Simulation summary

Compound & Space group & System & Theory & Remark & Result \\
\hline
BeNa₂SiO₄ & P2₁/c, #14 & substitutional Pm on the Na site, site 4e at 0.0 0.21 0.11 & r2SCAN with HSE06 band edges & further charges may be stable & zero phonon line (hole capture at charge +1) 5.36 eV; relaxation energy (hole capture at charge +1) 1.23 eV; mean phonon energy (hole capture at charge +1) 65 meV; lower bound on the Huang Rhys factor (hole capture at charge +1) 18.8; classical barrier to nonradiative capture (hole capture at charge +1) 3.48 eV; emission peak if radiative (hole capture at charge +1) 4.13 eV \\
ZnS (zinc sulfide) & P3m1, #156 & native S interstitial & r2SCAN with HSE06 band edges & - & transition level above valence band (+2/+1) 0.17 eV; transition level below conduction band (+2/+1) 3.21 eV; transition level above valence band (+1/0) 0.69 eV; transition level below conduction band (+1/0) 2.69 eV; transition level above valence band (0/-2) 3.06 eV; transition level below conduction band (0/-2) 0.32 eV \\
TiVRhGa & F-43m & (110) surface, 6.5 Å film & r2SCAN+D3(BJ)-ATM & - & density of states within about 0.2 eV of the Fermi level 0.503 states/eV per atom; spin polarisation near the Fermi level 41.03 %; largest spin moment on one atom 2.409 μB \\
MnAu3 & P4/mmm & - & DFT-r2SCAN & - & absorption of a small sphere in water (400 to 700 nm) 21 μm²/μm³; absorption of a small sphere in water (700 to 1350 nm) 4.4 μm²/μm³ \\